DFT results

At the r²SCAN+rVV10 level, tetragonal Nb₂Te in P4/nmm shows a formation energy per atom of -0.35 eV per atom.

At the r2SCAN meta-GGA level, hexagonal Ge₄LaRh₆ in P6̄m2 shows a formation energy per atom of -0.79 eV per atom.

When La2S3 (Pnma) is measured, the formation enthalpy is -1184.1 kJ/mol, or -2.4545 eV/atom (rhomb, 298 K). At the r2SCAN meta-GGA level, alpha-lanthanum sulfide shows a formation energy per atom of -2.52 eV per atom.

At the DFT (PBEsol) level, rhombohedral potassium trifluorostannate(II) in R3c shows a formation energy per atom of -2.48 eV per atom.

Experiment gives IrO2 (P42/mnm) a formation enthalpy of -241.5 kJ/mol (298 K). At the DFT-LDA level, IrO2 in P42/mnm shows a formation energy per atom of -1.27 eV per atom.

According to r²SCAN+rVV10, tetragonal As₂RaZn₂ in I4/mmm has a formation energy per atom of -0.78 eV per atom.

At the r2SCAN meta-GGA level, orthorhombic AlB₄Tc₃W in Imm2 shows a formation energy per atom of -0.42 eV per atom.

At the r²SCAN+rVV10 level, monoclinic Se₆Si₃Te₄Tl₈ in C2 shows a formation energy per atom of -0.40 eV per atom.

According to r2SCAN meta-GGA, LaIrZnSnSi in P4/nmm has a formation energy per atom of -0.79 eV per atom.

At the r2SCAN meta-GGA level, Lu6FeSb2 in P-62m shows a formation energy per atom of -0.58 eV per atom.

According to r2SCAN meta-GGA, rhombohedral Ac₂O₁₂Rb₃Ta₃ in R3 has a formation energy per atom of -3.02 eV per atom.

According to WC, trigonal AlGaSb₂ in P3m1 (remark: doubtful: it includes the strain energy of another functional's geometry) has a formation energy per atom of -0.11 eV per atom.

At the r2SCAN meta-GGA level, rhombohedral Al₃Li₂NO₄ in R3̄m shows a formation energy per atom of -2.66 eV per atom.

At the HSE06 hybrid DFT level, orthorhombic BeGeN₂ in Pmc2₁ shows a formation energy per atom of -0.69 eV per atom.

According to r2SCAN meta-GGA, tetragonal cesium lithium tungstate in I4̄ has a formation energy per atom of -2.42 eV per atom.

At the HSE06 hybrid DFT level, NaSr2As in R-3m shows a formation energy per atom of -0.71 eV per atom.

According to r2SCAN meta-GGA, orthorhombic GaIr₃SiY in Imma has a formation energy per atom of -0.89 eV per atom.

At the r²SCAN+rVV10 level, monoclinic K₂O₈Pt₃ in C2/m shows a formation energy per atom of -0.93 eV per atom.

According to PET-OMAD-S (machine-learned potential), LaGeSi in P63/mmc has a formation energy per atom of -0.64 eV per atom.

According to PET-OMAD-S (machine-learned potential), CaMg2Bi2 in P-3m1 has a formation energy per atom of -0.58 eV per atom.

At the r2SCAN meta-GGA level, cubic Ag₈Gd₃Mg₄ in Fm3̄m shows a formation energy per atom of -0.20 eV per atom.

At the r2SCAN meta-GGA level, tetragonal Ag₂As₂Na in I4/mmm shows a formation energy per atom of -0.18 eV per atom.

At the DFT (PBE) level, tetragonal chromium niobate in I4₁md shows a formation energy per atom of -2.36 eV per atom.

According to DFT-LDA, cubic Ga₆La in Pm3̄m has a formation energy per atom of 0.31 eV per atom.

At the r2SCAN meta-GGA level, ThMn12-type Co₁₂Y shows a formation energy per atom of -0.04 eV per atom.

According to r²SCAN+rVV10, NdB2N2Br3 in Pma2 has a formation energy per atom of -1.75 eV per atom.

At the r²SCAN+U+rVV10 level, orthorhombic Cl₄MnZn in Cmcm shows a formation energy per atom of -1.47 eV per atom.

At the r²SCAN+rVV10 level, monoclinic Hf₅S₁₂Sn₂ in C2/m shows a formation energy per atom of -1.52 eV per atom.

At the DFT (PBE) level, orthorhombic CaNi₂Si in Pmmn shows a formation energy per atom of -0.55 eV per atom.

According to r2SCAN meta-GGA, rhombohedral NaO₁₄S₂V₃ in R32 has a formation energy per atom of -2.00 eV per atom.

According to r2SCAN meta-GGA, hexagonal CSiW₂ in P6̄m2 has a formation energy per atom of 0.02 eV per atom.

At the r²SCAN+D4 level, tetragonal MoSeTa in P4/nmm shows a formation energy per atom of -0.40 eV per atom.